Calculated properties

crystal; symmetry; case; method; remark; result; experimental value
MoPt2-type VPt2; Immm; -; SCAN; -; spin magnetic moment of V 0.98 μ_B; -
Ba1 O6 Ta2; Pbam, #55; -; DFT-PBEsol; -; CBM effective mass 3.12 m₀; -
In4AsP3; P-43m; O on P's site; DFT-HSE06; -; "(+/0) charge transition level above the VBM 1.08 eV; (+/0) charge transition level below the CBM 0.06 eV; (0/−) charge transition level above the VBM 1.12 eV; (0/−) charge transition level below the CBM 0.02 eV"; -
Al2 Au4 Sc1 Y1; R-3m, #166; -; DFT-r2SCAN; metallic, and in good metals electrons carry most of the heat; "bulk-to-shear modulus ratio 3.67; speed of sound (longitudinal) 3.66 km/s; transverse speed of sound 1.64 km/s; average sound speed v_avg 1.85 km/s; Debye temperature T_D 207 K; minimum lattice thermal conductivity 0.55 W/mK"; -
Co4AlGe; Pmc21; -; DFT-r2SCAN; -; "number of electrons in occupied 3d states per Co atom 7.9; DOS-weighted average of E − E_F over occupied Co 3d states -2.29 eV; number of electrons in occupied 3p states per Al atom 2.5; DOS-weighted average of E − E_F over occupied Al 3p states -4.21 eV; number of electrons in occupied 4s states per Ge atom 1.4; DOS-weighted average of E − E_F over occupied Ge 4s states -10.06 eV"; -
Ca3MgCu2; P4/mmm; -0.5% biaxial strain in the (100) plane; DFT-r2SCAN; -; cell volume per atom 24.9 Å³ per atom; -
Ca1 Ni2 O8 P2; R-3, #148; -; r2SCAN+U; -; "shear modulus of elasticity 52.6 GPa; modulus of elasticity 133 GPa; lateral contraction ratio ν 0.26; ρ_calc 4.17 g/cm^3; K 80.3 GPa; elastic anisotropy (universal index) 0.72"; -
As2 Co3 O8; I-4, #82; -; r2SCAN+U; -; "formation energy relative to the convex hull 13 meV per atom; ρ_calc 5.12 g/cm^3"; As2 Co3 O8 (P21/c): density = 5.2 g/cm³ (single crystal, X-ray density, X-ray diffraction)
Cd3 Ti1; P6_3/mmc, #194; -; DFT-r2SCAN; -; formation energy 0.03 eV/atom; -
Cs2 F6 O2; P1, #1; -; r2SCAN shifted to the HSE06 gap; -; "static refractive index n(0) 1.81; high-frequency dielectric constant 3.28; refractive index at 589 nm 1.99; birefringence in the long-wavelength limit 0.643; Δn at 589 nm 0.865; Abbe number V_d 4.6"; -
Ba2SrIn2O6; I4/mmm; (101) surface, ending in InO over O, from the bulk band edges; DFT-r2SCAN; -; E_vac − E_CBM 2.97 eV; -
Pt4Au; C2/m; -; PBEsol+SOC; -; average DOS within approximately ±0.2 eV of the Fermi level 1.265 states/eV per atom; -